We ran HSE on NaCuClI [P3m1] and found that its conventional cell volume is 118.4 Å³ and its number of formula units Z is 1.

When Cs2PbCl2I2 [I4/mmm] is calculated with GGA-PBEsol, the conventional cell volume (Z = 2) is 595.4 Å³.